DFT (r2SCAN) predicts that B3 Rb1 S5 (#1) has a unit cell volume (9 atoms) of 198.3 Å³. DFT-PBEsol gives hafnium orthosilicate (#123) a unit cell volume (Z = 1) of 55.99 Å³. DFT (r2SCAN) gives Al6 As2 P1 Sb3 (#156) a unit cell volume (Z = 1) of 307.9 Å³ and a volume per atom of 25.66 Å³. DFT (r2SCAN) gives Ca2 Ga1 Ir1 O6 (#14) a unit cell volume (Z = 2) of 224.0 Å³. DFT (r2SCAN) predicts that θ-aluminum oxide (#12) has a unit cell volume of 187.2 Å³, a number of formula units Z of 4 and a volume per atom of 9.360 Å³. DFT (r2SCAN) predicts that Al2 H18 In1 La3 (#147) has a unit cell volume of 240.0 Å³ and a number of atoms in the cell of 24. DFT (r2SCAN) predicts that C5 Mo2 Ti2 W1 (#160) has a unit cell volume (hexagonal axes, Z = 3) of 308.7 Å³. r2SCAN+D3(BJ) predicts that TaNbS2Te2 (P3m1) has a unit cell volume (6 atoms) of 139.7 Å³. DFT (r2SCAN) predicts that Bi1 Cs1 K1 Sc1 Se4 (#10) has a unit cell volume of 241.6 Å³, a number of atoms in the cell of 8 and a volume per atom of 30.20 Å³. DFT-PBEsol predicts that V2S3 (R-3c) has a unit cell volume (hexagonal axes, 30 atoms) of 452.4 Å³. r2SCAN+rVV10 predicts that Ag2TaNbTe5 (Fmmm) has a unit cell volume (72 atoms) of 1912 Å³. DFT-PBE predicts that N3 Sc2 Y1 (#63) has a unit cell volume of 303.5 Å³, a number of formula units Z of 4 and a volume per atom of 12.65 Å³.